DFT results

crystal, symmetry, theory, calculated band gap [eV]
AlLiSb2Sr, "P3m1, no. 156", r²SCAN+rVV10, 0.28
Al2C2Sr, "P-3m1, no. 164", DD-r²SCANH, 1.29